Simulation summary

r2SCAN+rVV10 gives C20H26CoF8N4O10 (space group P-1, triclinic) a cell volume of 656.9 Å³ and a number of formula units Z of 1.